Formula & Space group & Theory & Result \\
\hline
ZnPdCu2 & P4/mmm & HSE & cell volume V (Z = 1) 52.60 Å³ \\
B$_{3}$N$_{4}$Sb & No. 115 & GFN1-xTB (tight binding) & unit cell volume (Z = 1) 64.65 Å³ \\